First-principles data

1. indium sulfide InS (P6<sub>3</sub>/mmc), at the lattice parameters of InSe: MACE-MPA-0+D3(BJ) (machine-learned potential) elastic modulus C<sub>44</sub> 4.89 GPa, VRH Poisson's ratio 0.094
2. SnWO4 (I41md): LAK calculated energy gap 0.00 eV [experiment: SnWO4 (β, P213): band gap 2.7 eV (approximate)]